Computed values

1. Al5TaTi2 (Pmm2, No. 25): r²SCAN electron-phonon resistivity at 300 K 18 μΩ·cm
2. As2CuSb (Pmn21, No. 31): r²SCAN electron-phonon resistivity at 300 K 38 μΩ·cm